CoCuAl3 in C2/m
functional: DFT (r2SCAN)
volume of the unit cell: 278.4 Å³
number of atoms in the cell: 20
volume per atom: 13.92 Å³

AlSnTaO6 in P-421m
functional: r²SCAN+rVV10
cell volume (Z = 2): 195.1 Å³
volume per atom: 10.84 Å³

Nb5Mo in P4/mmm
functional: r²SCAN+rVV10
cell volume (Z = 1): 104.4 Å³

TiTe3 in Cmcm
functional: r²SCAN+D3(BJ)
cell volume: 438.2 Å³
number of formula units Z: 4

In2PbC in P6_3/mmc
functional: HISS
volume of the unit cell (Z = 2): 162.9 Å³

SiO2 in P1
functional: DFT (r2SCAN)
unit cell volume: 204.8 Å³
number of formula units Z: 4

PdAuSn3Bi3 in R3m
functional: DFT (r2SCAN)
volume of the unit cell (hexagonal axes): 664.6 Å³
number of atoms in the cell: 24
volume per atom: 27.69 Å³

cubic diamond (C)
functional: DFT (r2SCAN)
volume of the conventional unit cell (8 atoms): 45.13 Å³
volume per atom: 5.641 Å³

Hf3Ti3CoSb2 in P-62m
functional: DFT (PBEsol)
volume of the unit cell: 166.9 Å³
number of formula units Z: 1

MoZr2Se3Te3 in P3m1
functional: r²SCAN+rVV10
unit cell volume (9 atoms): 237.5 Å³
volume per atom: 26.38 Å³

OsBe3 in I4/mmm
functional: DFT (r2SCAN)
volume of the unit cell (8 atoms): 75.68 Å³

Cu5Au2Zn5 in C2/m
functional: DFT (r2SCAN)
conventional cell volume (Z = 2): 321.4 Å³

Nb2FeNiSn2 in I-42d
functional: DFT (PBEsol)
conventional cell volume (Z = 4): 414.4 Å³

Sn4SiGe5 in Cm
functional: r²SCAN+SOC
unit cell volume: 541.1 Å³
number of atoms in the cell: 20

AlRuIrO6 in P-31c
functional: DFT (r2SCAN)
unit cell volume (18 atoms): 175.9 Å³

alpha-VIr
functional: SG4
volume of the conventional unit cell (Z = 4): 107.1 Å³
volume per atom: 13.39 Å³